{"formula": "K3PO3S", "sg": "R3c, #161", "xc": "r2SCAN meta-GGA", "unit cell volume (hexagonal axes, Z = 6) [Å³]": 975.4}
{"formula": "Ga2PBi", "sg": "R3m, #160", "xc": "DFT (PBE)", "unit cell volume (hexagonal axes) [Å³]": 322.0, "number of formula units Z": 3, "volume per atom [Å³]": 26.84}
{"formula": "WNbO4", "sg": "Cmmm, #65", "xc": "DFT (PBE)", "unit cell volume [Å³]": 139.4, "number of atoms in the cell": 12}
{"formula": "Mn3Rh4Si3", "sg": "Cmc21", "xc": "DFT (PBE)", "unit cell volume (40 atoms) [Å³]": 557.6, "volume per atom [Å³]": 13.94}